First-principles data

Am2(CO3)2(C2O4)·2H2O (Amm2, #38)
functional: HSE06
calculated bandgap: 3.35 eV

Mn3Nb2Ge (R-3m, #166)
functional: r2SCAN + SOC
Nb orbital magnetic moment (spin quantization axis along a): -0.002 Bohr magnetons

BeCdO2 (I-42d, #122)
functional: r²SCAN
rigidity modulus: 61.1 GPa
tensile modulus: 162 GPa
Poisson's ratio (μ): 0.32
ρ_calc: 6.15 g/cc
bulk modulus (K): 145 GPa
universal anisotropy index A^U: 1.8

RuCo2Sc3 (P4/mmm, #123)
functional: r²SCAN
TCW: 432 K

Pb3Hg (P4/mmm, #123), (110)-oriented surface
functional: r²SCAN
r2SCAN molecular adsorption energy of NH3: -0.19 eV

Ga2Mg2S5 (P-3m1, #164), conduction electrons
functional: HSE06 + SOC
Seebeck coefficient S at T = 600 K and doping concentration 1e+18 cm⁻³: -412 μV/K
Seebeck coefficient S at T = 600 K and doping concentration 1e+19 cm⁻³: -222 μV/K
Seebeck coefficient S at T = 600 K and doping concentration 1e+20 cm⁻³: -82 μV/K

Sc3NO3 (P21/m, #11), (010)-oriented surface, 4.7 Å thin film
functional: r2SCAN+D3(BJ)-ATM
surface electron affinity χ: 2.70 eV

Mg4VO5 (I4/m)
functional: r2SCAN+U
effective hole mass parallel to the ab plane: 22 mₑ

CeCmCl5 (P21/m)
functional: r2SCAN+U
E above hull: 10 meV atom⁻¹
ρ_calc: 4.94 g/cc
total moment μ_tot: 0.00 μB per formula unit

Mg7H4P6O24 (P-1, #2)
functional: r²SCAN
effective mass of electrons (6° from the normal to the a–c plane): 0.47 mₑ
conduction-band effective mass at 6° from the c axis: 0.50 mₑ
CB effective mass me* at 18° from the a* direction: 0.51 mₑ

Ta6Mn2Zn3O20 (P1, #1)
functional: r2SCAN+U
rigidity modulus: 60 GPa
tensile modulus: 159 GPa

Mo2B3 (Cmcm, #63)
functional: PBEsol
density of states within about 0.4 eV of the Fermi energy: 0.423 states/eV per atom